compound  space group  system  functional  remark  result
BaRh₂Si₉  C2/c, no. 15  Ga_Si center, on the 8f position with (x, y, z) = (0.0, 0.34, 0.52)  r2SCAN with HSE06 band edges  -  charge-state transition level (0/-) referenced to the VBM 0.00 eV; charge-state transition level (0/-) under the CBM 0.34 eV
Te₃Zr₂  P2₁/m, no. 11  -  r2SCAN+rVV10  -  real relative permittivity (n² − k²) at 633 nm 6.1; dielectric loss factor ε″ at 633 nm wavelength 9.0
Co10AlB3  Fm-3m  -  r²SCAN  -  formation energy per atom -0.14 eV/atom
Co₃Ga₁₆Y₄  P4/mmm, no. 123  -  r²SCAN  -  electric field gradient (EFG) Vzz at yttrium nuclei 2.06 ×10²¹ V/m²; asymmetry parameter η of the Y EFG tensor 0.99
ordered Ga₀.₅Al₀.₅F₃  R3̄, no. 148  negative charge carriers (e⁻)  HSE06+SOC  -  peak thermoelectric power factor per relaxation time at 300 K 3.1 ×10¹⁰ W/(m K² s); peak thermoelectric power factor per relaxation time at 600 K 8.7 ×10¹⁰ W/(m K² s); peak thermoelectric power factor per relaxation time at 900 K 16 ×10¹⁰ W/(m K² s)
SiO2  P21  +4.5% shear strain between [100] and [010]  PET-MAD-S 1.6 (machine-learned potential)  -  total energy per atom referenced to zero strain 2.550 meV atom⁻¹; stress in shear 1.203 GPa
CeCl₈CuNa₂  P1̄, no. 2  -  r2SCAN+rVV10  -  conduction-band density-of-states effective mass 37 m_e; effective density of states in the conduction band at 300 K 5.7e+21 cm^-3; CB1–CB2 separation within the CBM spin channel 0.01 eV; mh* 15 m_e; density-of-states mass md* for holes 9.6 m_e; effective density of states in the valence band at 300 K 7.5e+20 cm^-3
Pm-3m PrB6(111) on Fd-3m MgAl2O4(111)  -  -  r2SCAN+rVV10  -  closest atomic contact across the interface 1.59 Å; interface dipole Δ 3.97 eV
monolayer WSe2 on 1T-TaSe2  -  -  r2SCAN+rVV10 with HSE06 band edges  this method failed a lab check: a barrier's change between two contacts, against spectra  φBn 1.47 eV; φBp 0.281 eV
LaCuMgS3  P21/m  at 300 K  r²SCAN  -  lattice thermal conductivity κL in the a direction 1.6 W m⁻¹ K⁻¹; lattice thermal conductivity κl in the b direction 3.1 W m⁻¹ K⁻¹; c-axis lattice thermal conductivity 2.3 W m⁻¹ K⁻¹
Ba3Bi2MgO9  P-3m1  electrons  HSE06+SOC  -  thermopower at 300 K for a doping level of 1e+18 cm⁻³ -265 uV/K; thermopower at 300 K for a doping level of 1e+19 cm⁻³ -102 uV/K; thermopower at 300 K for a doping level of 1e+20 cm⁻³ -28 uV/K
P₂VW  P3̄m1, no. 164  -  r²SCAN  -  ħω_p 4.22 eV; Fermi velocity vF (rms) 4.40 ×10⁵ m/s; ρ·λ 13.5 ×10⁻¹⁶ Ω m²; minimum plasma energy ħω_p 3.86 eV; highest plasma frequency ωp in any direction 4.86 eV; resistivity × MFP along the best axis 9.75 ×10⁻¹⁶ Ω m²